Calculated properties

formula  symmetry  theory  result
Ga1 Nb1 V4  Cmmm  DFT (r2SCAN)  second-order elastic constant C11 245 GPa; second-order elastic constant C12 97.1 GPa; second-order elastic constant C13 65.6 GPa; second-order elastic constant C22 158 GPa; second-order elastic constant C23 87.6 GPa; second-order elastic constant C33 225 GPa
Ca2 Mg1 N1  R-3m  DFT (r2SCAN)  second-order elastic constant C11 88.2 GPa; second-order elastic constant C12 25.7 GPa; second-order elastic constant C13 9.9 GPa; second-order elastic constant C33 67.1 GPa; second-order elastic constant C44 7.7 GPa; second-order elastic constant C14 4.3 GPa